Computed values

DFT (r2SCAN) predicts that the 193Ir Mössbauer effect in FeIr2 in C2/m has a mean IS (vs. metallic Ir) of 0.40 mm/s.
DFT (r2SCAN) gives the 193Ir Mössbauer effect in Ir3Te2Se4 in C2/m a mean IS (vs. metallic Ir) of -0.68 mm/s.
DFT (r2SCAN) predicts that the 193Ir Mössbauer spectrum of Sc5CoIr4 in P4/mmm has a mean IS (vs. metallic Ir) of 1.21 mm/s.
DFT (r2SCAN) predicts that the 193Ir Mössbauer effect in ScTi2Ir3 in P4/mmm has a mean IS (vs. metallic Ir) of 1.28 mm/s.